Calculations on bismuth cadmium hafnium oxide (Bi2CdHfO6) (R3) (compare: mixture) with BEEF-vdW against the same mixture yield an energy in BEEF-vdW above the mixture of its competing phases of 21 meV per atom.